Within r2SCAN meta-GGA, Nb<sub>2</sub>Be<sub>15</sub>Ga<sub>2</sub> (space group No. 166) is found to have a total magnetic moment of 0.00 μB/formula unit. LiAgMn<sub>2</sub>TiSe<sub>6</sub> (space group No. 149) was studied in MS1 (remark: another spin order may be lower), where its total magnetic moment equals 8.00 μB/formula unit. Sc3Sn4B (space group P2/c) was studied in r2SCAN meta-GGA, where its total magnetic moment equals 0.00 μB/formula unit. Within r²SCAN+rVV10, YPd<sub>2</sub>Au (space group No. 123) is found to have a total magnetic moment of 0.00 μB/formula unit. Co2Ir (space group I4/mmm) was studied in DFT (PBE) (remark: not the ground state; doubtful), where its total magnetic moment equals 3.26 μB/formula unit. Within r2SCAN meta-GGA, CrNi<sub>2</sub> (space group No. 12) is found to have a total magnetic moment of 0.7 μB/formula unit. Within B3LYP, L12 LuPt<sub>3</sub> is found to have a total magnetic moment of 0.00 μB/formula unit. Within r2SCAN meta-GGA, AlMo<sub>4</sub>N<sub>5</sub> (space group No. 63) is found to have a total magnetic moment of 0.00 μB/formula unit.